{"compound": "MnNi2", "space_group": "C2/m", "method": "DFT-r2SCAN", "Mn 3d PDOS at EF (states/eV/Mn atom)": 0.23, "Ni 3d PDOS at EF (states/eV/Ni atom)": 0.46}
{"compound": "Al2Ba2Ge2Sr", "space_group": "Immm", "method": "DFT-r2SCAN", "Ba 5d PDOS at EF (states/eV/Ba atom)": 0.45, "Sr 4d PDOS at EF (states/eV/Sr atom)": 0.46, "Al 3p PDOS at EF (states/eV/Al atom)": 0.21, "Ge 4s PDOS at EF (states/eV/Ge atom)": 0.005, "Ge 4p PDOS at EF (states/eV/Ge atom)": 0.11}
{"compound": "Sc3Zr", "space_group": "Pmm2", "method": "DFT-r2SCAN", "Sc 3d PDOS at EF (states/eV/Sc atom)": 0.91, "Zr 4d PDOS at EF (states/eV/Zr atom)": 1.30}
{"compound": "S2Ta", "space_group": "C2/m", "method": "r2SCAN+rVV10", "Ta 5d PDOS at EF (states/eV/Ta atom)": 0.79, "S 3p PDOS at EF (states/eV/S atom)": 0.15}
{"compound": "Co10LaSc", "space_group": "Pmmm", "method": "DFT-r2SCAN", "La 5d PDOS at EF (states/eV/La atom)": 0.41, "La 4f PDOS at EF (states/eV/La atom)": 0.066, "Sc 3d PDOS at EF (states/eV/Sc atom)": 0.38, "Co 3d PDOS at EF (states/eV/Co atom)": 0.74}
{"compound": "CaCu2Mg2Si2", "space_group": "R-3m", "method": "DFT-r2SCAN", "Ca 3d PDOS at EF (states/eV/Ca atom)": 0.34, "Cu 3d PDOS at EF (states/eV/Cu atom)": 0.064, "Si 3p PDOS at EF (states/eV/Si atom)": 0.23}
{"compound": "RhSc3", "space_group": "Pnma", "method": "DFT-r2SCAN", "Sc 3d PDOS at EF (states/eV/Sc atom)": 0.82, "Rh 4d PDOS at EF (states/eV/Rh atom)": 0.20}
{"compound": "AgGa6Zn8", "space_group": "R-3", "method": "DFT-r2SCAN", "Ag 4d PDOS at EF (states/eV/Ag atom)": 0.038, "Zn 3d PDOS at EF (states/eV/Zn atom)": 0.008, "Ga 4s PDOS at EF (states/eV/Ga atom)": 0.086, "Ga 4p PDOS at EF (states/eV/Ga atom)": 0.30}
{"compound": "Ca2Ga2LaZn2", "space_group": "R-3m", "method": "DFT-r2SCAN", "Ca 3d PDOS at EF (states/eV/Ca atom)": 0.39, "La 5d PDOS at EF (states/eV/La atom)": 1.07, "La 4f PDOS at EF (states/eV/La atom)": 0.073, "Zn 3d PDOS at EF (states/eV/Zn atom)": 0.010, "Ga 4s PDOS at EF (states/eV/Ga atom)": 0.011, "Ga 4p PDOS at EF (states/eV/Ga atom)": 0.36}
{"compound": "CuMg2Sn", "space_group": "P2_1/m", "method": "DFT-r2SCAN", "Cu 3d PDOS at EF (states/eV/Cu atom)": 0.067, "Sn 5s PDOS at EF (states/eV/Sn atom)": 0.027, "Sn 5p PDOS at EF (states/eV/Sn atom)": 0.53}
{"compound": "CaAgO2", "space_group": "Cmme", "method": "DFT-r2SCAN", "Ag 4d PDOS at EF (states/eV/Ag atom)": 0.27, "Ca 3d PDOS at EF (states/eV/Ca atom)": 0.008, "O 2p PDOS at EF (states/eV/O atom)": 0.20}
{"compound": "LaTaIr", "space_group": "P4/nmm", "method": "DFT-r2SCAN", "La 5d PDOS at EF (states/eV/La atom)": 0.73, "La 4f PDOS at EF (states/eV/La atom)": 0.086, "Ta 5d PDOS at EF (states/eV/Ta atom)": 0.66, "Ir 5d PDOS at EF (states/eV/Ir atom)": 0.18}
{"compound": "Mn3Pd12In", "space_group": "P4/mmm", "method": "DFT-r2SCAN", "Mn 3d PDOS at EF (states/eV/Mn atom)": 0.23, "Pd 4d PDOS at EF (states/eV/Pd atom)": 0.84, "In 5s PDOS at EF (states/eV/In atom)": 0.16, "In 5p PDOS at EF (states/eV/In atom)": 0.22}
{"compound": "B4Ru3Sc", "space_group": "Cmcm", "method": "DFT-r2SCAN", "Sc 3d PDOS at EF (states/eV/Sc atom)": 0.17, "Ru 4d PDOS at EF (states/eV/Ru atom)": 0.62, "B 2p PDOS at EF (states/eV/B atom)": 0.089}
{"compound": "FeSn3Sr", "space_group": "I4mm", "method": "DFT-r2SCAN", "Sr 4d PDOS at EF (states/eV/Sr atom)": 0.34, "Fe 3d PDOS at EF (states/eV/Fe atom)": 1.02, "Sn 5s PDOS at EF (states/eV/Sn atom)": 0.060, "Sn 5p PDOS at EF (states/eV/Sn atom)": 0.39}
{"compound": "Al9Pd2Sr", "space_group": "P6/mmm", "method": "DFT-r2SCAN", "Sr 4d PDOS at EF (states/eV/Sr atom)": 0.40, "Pd 4d PDOS at EF (states/eV/Pd atom)": 0.17, "Al 3p PDOS at EF (states/eV/Al atom)": 0.19}